Computed values

r2SCAN+rVV10 predicts that PtTeSe (#156) has a modulus of rigidity of 35.4 GPa, a tensile modulus of 88.4 GPa, a Poisson's ratio ν of 0.25, a mass density of 9.82 g/cm3, a bulk modulus (K) of 45.1 GPa and a universal elastic anisotropy (A_U) of 3.1.
r2SCAN meta-GGA gives LiYCo2Al2 (#44) a modulus of rigidity of 44 GPa and a tensile modulus of 112 GPa.